First-principles data

| Compound | Space group | Theory | Result |
|---|---|---|---|
| SrAu2S4O16 | C2/m | r2SCAN | computed least direct gap slope with log volume -0.12 eV; hydrostatic bulk modulus 17.0 GPa |
| C5H6AgNO3 | P2_1/c | r²SCAN+rVV10 | computed least direct gap slope with log volume 0.73 eV; hydrostatic bulk modulus 15.9 GPa |
| Cu2InO4 | I41/a | r2SCAN | computed least direct gap slope with log volume 1.18 eV; log moment slope with log volume 0.27; hydrostatic bulk modulus 175 GPa |
| MgCrB4 | Pbam | r2SCAN | computed least direct gap slope with log volume 1.41 eV; log moment slope with log volume 1.94; hydrostatic bulk modulus 175 GPa |
| SrCo3O13P3 | P2_1/m | r²SCAN+U | computed least direct gap slope with log volume -5.02 eV; log moment slope with log volume 0.18; hydrostatic bulk modulus 87.9 GPa |